Simulation summary

compound & space group & theory & remark & result \\
\hline
manganese germanium phosphide (MnGeP2) & I-42d, No. 122 & MS2 & in its own antiferromagnetic order & magnetic moment 0.00 μB/formula unit \\
Ti2PbBaO6 & P63mc, No. 186 & r2SCANh & - & net moment per formula unit 0.00 μB \\
Au3Na5 & I4/mcm, No. 140 & DFT (r2SCAN) & - & total magnetization per formula unit 0.00 μB \\
In4SnSe4 & Pa-3 & DFT (r2SCAN) & - & net magnetic moment 0.00 μB per formula unit \\
Ni5Co & P4/mmm, No. 123 & BLYP & - & total spin moment 4.66 μB/formula unit \\
Pt3CaGe & P4/nmm, No. 129 & DFT (r2SCAN) & - & magnetic moment 0.00 μB/formula unit \\
ZnCd3Se4 & P-43m, No. 215 & hybrid DFT (HSE06) & - & total spin moment per formula unit 0.00 μB \\
RhFeF8 & C2/m, No. 12 & DFT (r2SCAN) & - & net magnetic moment 0.00 μB per formula unit \\
Ni2SrB2O7 & C2, No. 5 & DFT (r2SCAN) & - & total magnetic moment 0.00 μB/formula unit \\
Sb10Se3 & R-3m, No. 166 & HSE06+D3 & - & net magnetic moment 0.00 μB/formula unit \\
CoNaAs & P4/nmm, No. 129 & DFT (r2SCAN) & the magnetic order is undecided & total magnetic moment 0.00 μB per formula unit \\
PtOsNb6 & Pm-3, No. 200 & DFT (r2SCAN) & - & magnetic moment 0.00 μB per formula unit \\
CuAs2O6 & C2/m, No. 12 & r2SCAN+U & - & total magnetic moment per formula unit 0.00 μB \\
V3NaO7 & Pnma, No. 62 & r2SCANh & - & total magnetic moment 0.00 μB per formula unit \\
NiCoTa4 & I422, No. 97 & DFT (r2SCAN) & - & net magnetic moment 0.00 μB per formula unit \\
beta-lithium ditellurite & - & DFT (r2SCAN) & - & total magnetic moment per formula unit 0.00 μB \\